Simulation summary

When Ge1 O2 (space group I4_1/amd, No. 141) is calculated with optB88-vdW, the electron effective mass is 0.24 electron masses. When alpha-NaOH (space group Cmcm) is calculated with r2SCAN+rVV10, the electron effective mass is 0.51 electron masses. When Ba3DyRu2O9 (space group P63/mmc) is calculated with r2SCAN meta-GGA, the electron effective mass is 9.40 electron masses. When Li2RuO3 (space group C2/c) is calculated with r2SCAN meta-GGA, the electron effective mass is 1.90 electron masses. When Cd1 S1 (space group I4/m, No. 87) is calculated with r2SCAN+rVV10, the electron effective mass is 0.22 electron masses. In experiments on Cd1 S1 (P63mc), the electron mass is 0.2 m_e (at Γ). We ran r2SCAN meta-GGA on Na5 Nb1 P4 Sr1 (space group Cc, No. 9) and found that its electron effective mass is 0.99 electron masses. When Sn2 Te5 (space group C2/m, No. 12) is calculated with LAK, the electron effective mass is 0.19 electron masses. When Ga2SiF6 (space group Pnnm) is calculated with r2SCAN meta-GGA, the electron effective mass is 0.94 electron masses. We ran r2SCAN meta-GGA on Al2 Lu1 O6 Y1 (space group P-3m1, No. 164) and found that its electron effective mass is 0.40 electron masses. When Rb2MgI4 (space group I4/mmm) is calculated with BLYP, the electron effective mass is 0.43 electron masses. When K3Sc3USe8 (space group R-3m) is calculated with r2SCAN+rVV10, the electron effective mass is 2.70 electron masses. When Fr2US4 (space group I4/mmm) is calculated with r2SCAN+rVV10, the electron effective mass is 2.40 electron masses. When Cs2 Se3 V1 (space group Cmcm, No. 63) is calculated with r2SCAN+rVV10, the electron effective mass is 2.30 electron masses. We ran r2SCAN+U on Br1 Co1 O2 Ra1 (space group Cmcm, No. 63) and found that its electron effective mass is 2.10 electron masses. When Cl1 F1 H1 K1 (space group Ima2, No. 46) is calculated with r2SCAN meta-GGA, the electron effective mass is 0.50 electron masses. When Al6 N5 P1 (space group P31m, No. 157) is calculated with DFT (PBEsol), the electron effective mass is 0.29 electron masses. When Cl4 F1 Ga1 K2 (space group P4/mmm, No. 123) is calculated with r2SCAN+rVV10, the electron effective mass is 0.57 electron masses. When C13H14F2N6O2 (space group P-1, No. 2) is calculated with r2SCAN+rVV10, the electron effective mass is 4.20 electron masses. When Ag1 Te2 Y1 (space group P-3m1, No. 164) is calculated with SCAN, the electron effective mass is 0.56 electron masses. We ran HLE17 on BaSnS3 (space group Cmcm) (remark: doubtful: the gap is so narrow that the bands may be inverted) and found that its electron effective mass is 0.21 electron masses. When Br1 I1 O1 Sr2 (space group C2/m, No. 12) is calculated with r2SCAN+rVV10, the electron effective mass is 0.38 electron masses. When Al3 Ga1 In6 P10 (space group Pm, No. 6) is calculated with DFT (PBEsol), the electron effective mass is 0.13 electron masses. We ran DFT (PBEsol) on Ag1 As1 Mg1 O4 (space group Cmcm, No. 63) and found that its electron effective mass is 0.32 electron masses. We ran MS2 on B2 Ga1 La1 O6 (space group R-3, No. 148) and found that its electron effective mass is 1.52 electron masses.